When a silicon-on-carbon substitution in C22H14 [P21, No. 4] (at (0.45, 0.62, 0.85), Wyckoff 2a) is calculated with r2SCAN+rVV10 with HSE06 band edges, the number of unpaired electrons in the 0 charge state is 0.00 and the number of unpaired electrons in the -1 charge state is 1.